* B2Ir3Pr [P6/mmm]: anisotropic Eliashberg theory in PBEsol anisotropic Eliashberg Tc 5.0 K